DFT results

| Compound | Space group | System | Functional | Remark | Result |
|---|---|---|---|---|---|
| MgCN<sub>2</sub> (magnesium carbodiimide) | R-3m | Si-on-N substitution (SiN) | r²SCAN with HSE06 band edges | further charges may be stable | unpaired-spin count for q = +3 0.00; unpaired-spin count for q = +1 0.00; unpaired-spin count for q = 0 1; unpaired-spin count for q = -1 0.00 |
| LiNbO3-type magnesium metatitanate | - | Cl-on-O substitution (ClO) | r²SCAN with HSE06 band edges | further charges may be stable | unpaired-spin count for q = +1 0.00; unpaired-spin count for q = 0 1 |
| ordered Sc<sub>0.5</sub>Al<sub>0.5</sub>N | Pmc2<sub>1</sub> | Si-on-Al substitution (SiAl) | r²SCAN with HSE06 band edges | - | unpaired-spin count for q = +1 0.00; unpaired-spin count for q = 0 1; unpaired-spin count for q = -1 0.00 |
| double perovskite Ba<sub>2</sub>ScTaO<sub>6</sub> | Fm-3m | W-on-Ta substitution (WTa) | r²SCAN with HSE06 band edges | further charges may be stable | unpaired-spin count for q = +1 0.00; unpaired-spin count for q = 0 1; unpaired-spin count for q = -1 2; unpaired-spin count for q = -2 3 |
| Cu2CdSiTeSe3 | Cm | Cr on Cu's site | r²SCAN with HSE06 band edges | - | unpaired-spin count for q = +1 4; unpaired-spin count for q = 0 5 |
| double perovskite calcium magnesium tungstate | - | N-on-O substitution (NO), atomic position 4e: 0.26, 0.72, 0.45 | r²SCAN with HSE06 band edges | further charges may be stable | unpaired-spin count for q = +3 0.00; unpaired-spin count for q = +2 1; unpaired-spin count for q = 0 1; unpaired-spin count for q = -1 0.00 |
| Mg<sub>2</sub>Al<sub>2</sub>Se<sub>5</sub> | P-3m1 | Si-on-Al substitution (SiAl) | r²SCAN+rVV10 with HSE06 band edges | - | unpaired-spin count for q = +1 0.00; unpaired-spin count for q = 0 1; unpaired-spin count for q = -1 0.00 |
| CsSbF<sub>6</sub> (caesium hexafluoroantimonate) | R-3 | F self-interstitial (F<sub>i</sub>) | r²SCAN with HSE06 band edges | - | unpaired-spin count for q = +1 0.00; unpaired-spin count for q = 0 1; unpaired-spin count for q = -1 0.00 |
| CaZn(CO3)2 | R-3 | interstitial Zn | r²SCAN with HSE06 band edges | further charges may be stable | unpaired-spin count for q = +2 0.00; unpaired-spin count for q = +1 1; unpaired-spin count for q = 0 0.00 |
| PdSeO3 | C2/m | N on O's site, site 4i at 0.11 0 0.87 | r²SCAN+rVV10 with HSE06 band edges | - | unpaired-spin count for q = 0 1; unpaired-spin count for q = -1 0.00 |
| BaSi<sub>7</sub>P<sub>10</sub> | P1 | Ba vacancy defect (VBa) | r²SCAN with HSE06 band edges | - | unpaired-spin count for q = +2 0.00; unpaired-spin count for q = -1 1; unpaired-spin count for q = -2 0.00 |
| PdB<sub>2</sub>O<sub>4</sub> | I-42d | S-on-O substitution (SO), atomic position 16e: 0.07, 0.66, 0.25 | r²SCAN with HSE06 band edges | - | unpaired-spin count for q = +1 1; unpaired-spin count for q = 0 0.00 |
| Ba<sub>6</sub>SnNb<sub>4</sub>O<sub>18</sub> | R-3m | H at an interstitial site (H<sub>i</sub>) | r²SCAN with HSE06 band edges | - | unpaired-spin count for q = +1 0.00; unpaired-spin count for q = 0 1; unpaired-spin count for q = -1 0.00 |
| C-type scandium(III) oxide | - | C-on-O substitution (CO) | r²SCAN with HSE06 band edges | - | unpaired-spin count for q = +4 0.00; unpaired-spin count for q = +2 2; unpaired-spin count for q = +1 1; unpaired-spin count for q = 0 0.00; unpaired-spin count for q = -1 1 |
| Cu<sub>2</sub>ZnSnSeS<sub>3</sub> | P1 | Sn vacancy defect (VSn) | r²SCAN with HSE06 band edges | further charges may be stable | unpaired-spin count for q = +2 0.00; unpaired-spin count for q = +1 1 |
| CuPt-ordered Ga<sub>0.5</sub>Al<sub>0.5</sub>As | R3m | antisite As on the Al sublattice (AsAl) | r²SCAN with HSE06 band edges | - | unpaired-spin count for q = +2 0.00; unpaired-spin count for q = +1 1; unpaired-spin count for q = 0 0.00 |
| Cu2SiS3 | Cmc21 | F on S's site, site 4a at 0 0.34 0.84 | r²SCAN with HSE06 band edges | - | unpaired-spin count for q = +1 0.00; unpaired-spin count for q = 0 1; unpaired-spin count for q = -1 0.00 |
| Sr<sub>2</sub>GeSe<sub>4</sub> | Ama2 | Li-on-Sr substitution (LiSr), at (0.25, 0.19, 0.45) on the 4b Wyckoff position | r²SCAN+rVV10 with HSE06 band edges | further charges may be stable | unpaired-spin count for q = 0 1; unpaired-spin count for q = -1 0.00 |
| Pr4Ga2O9 | P21/c | Si on Ga's site, site 4e at 0.28 0.69 0.87 | r²SCAN with HSE06 band edges | - | unpaired-spin count for q = +1 0.00; unpaired-spin count for q = 0 1 |
| CaSc2O4 | Fd-3m | interstitial O | r²SCAN with HSE06 band edges | further charges may be stable | unpaired-spin count for q = +1 1; unpaired-spin count for q = 0 0.00; unpaired-spin count for q = -2 0.00 |
| Bi4V2O11 | P-1 | interstitial V | r²SCAN with HSE06 band edges | further charges may be stable | unpaired-spin count for q = +5 0.00; unpaired-spin count for q = +4 1 |
| zinc-blende boron monophosphide | - | P vacancy defect (VP) | r²SCAN with HSE06 band edges | further charges may be stable | unpaired-spin count for q = +1 0.00; unpaired-spin count for q = -1 0.00; unpaired-spin count for q = -2 1 |
| rock-salt scandium mononitride | Fm-3m | Si-on-N substitution (SiN) | r²SCAN with HSE06 band edges | further charges may be stable | unpaired-spin count for q = +1 2; unpaired-spin count for q = 0 1; unpaired-spin count for q = -1 0.00 |
| Zn2VN3 | Cmc21 | interstitial N | r²SCAN with HSE06 band edges | - | unpaired-spin count for q = +2 1; unpaired-spin count for q = +1 0.00; unpaired-spin count for q = 0 1; unpaired-spin count for q = -1 0.00 |
| ordered MgGe<sub>0.5</sub>Si<sub>0.5</sub>N<sub>2</sub> | Pmn2<sub>1</sub> | N vacancy defect (VN), Wyck. 2a, frac. coords. 0 0.64 0.65 | r²SCAN with HSE06 band edges | further charges may be stable | unpaired-spin count for q = +2 1; unpaired-spin count for q = +1 0.00; unpaired-spin count for q = 0 1; unpaired-spin count for q = -1 0.00 |
| Li<sub>4</sub>SrP<sub>2</sub> | R-3m | vanadium-on-Li substitution, direct coordinates 0 0 0.14, Wyckoff symbol 6c | r²SCAN with HSE06 band edges | - | unpaired-spin count for q = +2 2; unpaired-spin count for q = +1 3; unpaired-spin count for q = 0 4; unpaired-spin count for q = -1 5 |
| SrAs | P-62m | Se-on-As substitution (SeAs), 4h site at (1/3, 2/3, 0.21) | r²SCAN+rVV10 with HSE06 band edges | further charges may be stable | unpaired-spin count for q = 0 1; unpaired-spin count for q = -1 0.00 |
| HfZrO4 | Cmmm | W on Zr's site | r²SCAN with HSE06 band edges | further charges may be stable | unpaired-spin count for q = +2 0.00; unpaired-spin count for q = +1 1; unpaired-spin count for q = 0 2; unpaired-spin count for q = -1 3 |
| 3C-carborundum | F-43m | W-on-Si substitution (WSi) | r²SCAN with HSE06 band edges | - | unpaired-spin count for q = +2 0.00; unpaired-spin count for q = +1 1; unpaired-spin count for q = 0 2 |
| Ga<sub>4</sub>SnSb<sub>2</sub>Se | I-42m | Sn vacancy defect (VSn) | r²SCAN+rVV10 with HSE06 band edges | - | unpaired-spin count for q = 0 0.00; unpaired-spin count for q = -1 1; unpaired-spin count for q = -2 0.00 |
| MgGe<sub>2</sub>O<sub>5</sub> | P-1 | Al-on-Ge substitution (AlGe), at (0, 0, 0.5) on the 1b Wyckoff position | r²SCAN with HSE06 band edges | further charges may be stable | unpaired-spin count for q = 0 1; unpaired-spin count for q = -1 0.00 |
| CaAg<sub>2</sub>O<sub>4</sub> | I4<sub>1</sub>/a | Ag self-interstitial (Ag<sub>i</sub>) | r²SCAN with HSE06 band edges | further charges may be stable | unpaired-spin count for q = +3 0.00; unpaired-spin count for q = +2 1; unpaired-spin count for q = +1 0.00 |